DFT results

We ran PET-OMAD-S (machine-learned potential) on PtPd5 (space group P-6m2) and found that its conventional cell volume (Z = 1) is 88.01 Å³.

We ran r2SCAN+rVV10 on Ga2CuGeO5 (space group P3m1) and found that its conventional cell volume (Z = 1) is 96.19 Å³.

When B4AsN3 (space group P-43m) is calculated with r2SCAN, the conventional cell volume is 61.96 Å³, the number of formula units Z is 1 and the volume per atom is 7.746 Å³.

We ran PBEsol on Sr5Hg4Al (space group P4/mmm) (remark: doubtful) and found that its conventional cell volume is 302.4 Å³ and its number of formula units Z is 1.

When SrZn5 (space group F-43m) is calculated with mBEEF, the conventional cell volume (Z = 4) is 463.1 Å³ and the volume per atom is 19.29 Å³.

We ran PBEsol on Pd3PtNi4Sn8 (space group I4mm) and found that its conventional cell volume is 562.2 Å³, its number of atoms in the cell is 32 and its volume per atom is 17.57 Å³.

When ZrNb3Al2C2 (space group P3m1) is calculated with r2SCAN, the conventional cell volume (8 atoms) is 121.3 Å³.

We ran r2SCAN+rVV10 on LiSrVO4 (space group I-4) and found that its conventional cell volume (14 atoms) is 188.4 Å³.

We ran r2SCAN on AgMnO2 (space group P6_3/mmc) and found that its conventional cell volume (Z = 2) is 99.16 Å³.

When Ga2NAs (space group P-4m2) is calculated with PET-OMAD-S (machine-learned potential), the conventional cell volume is 65.66 Å³ and the number of formula units Z is 1.

When Cs2CdZrO4 (space group I-4) is calculated with r2SCAN+D3(BJ), the conventional cell volume (16 atoms) is 342.9 Å³.

When TaNb4B6 (space group Cmmm) is calculated with r2SCAN, the conventional cell volume is 236.9 Å³ and the number of atoms in the cell is 22.

When CoCuInSb (space group P2/m) is calculated with SevenNet-0 (machine-learned potential), the conventional cell volume (Z = 2) is 144.9 Å³.

We ran r2SCAN+D3(BJ) on CuIrI6 (space group C2/m) and found that its conventional cell volume (Z = 2) is 520.8 Å³.

We ran r2SCAN+rVV10 on La6Sb3Te2Se (space group C2/m) and found that its conventional cell volume (Z = 2) is 800.4 Å³ and its volume per atom is 33.35 Å³.

When Ti4TeO3 (space group P-6m2) is calculated with PBE, the conventional cell volume is 98.63 Å³, the number of atoms in the cell is 8 and the volume per atom is 12.33 Å³.

When ScPd2Al3 (space group P6/mmm) is calculated with r2SCAN, the conventional cell volume (6 atoms) is 99.54 Å³.

We ran PBEsol on Ba2CrSbO6 (space group Fm-3m) and found that its conventional cell volume is 515.7 Å³ and its number of atoms in the cell is 40.

We ran r2SCAN+rVV10 on LiCeYS4 (space group Imma) and found that its conventional cell volume is 705.6 Å³, its number of formula units Z is 4 and its volume per atom is 25.20 Å³.

We ran HSE06 on Y2N (space group R-3m) and found that its conventional cell volume (hexagonal axes, 9 atoms) is 187.1 Å³ and its volume per atom is 20.79 Å³.

We ran r2SCAN on ScSF (space group Cmcm) and found that its conventional cell volume is 203.5 Å³, its number of formula units Z is 4 and its volume per atom is 16.96 Å³.

We ran MS-PBEl on RaAs2O6 (space group P-31m) and found that its conventional cell volume (Z = 1) is 130.2 Å³.

When NaYS2 (space group R-3m) is calculated with PBEsol, the conventional cell volume (hexagonal axes) is 265.1 Å³, the number of formula units Z is 3 and the volume per atom is 22.09 Å³.

When TiMn2Ga5 (space group I4/mmm) is calculated with r2SCAN, the conventional cell volume (16 atoms) is 233.3 Å³ and the volume per atom is 14.58 Å³.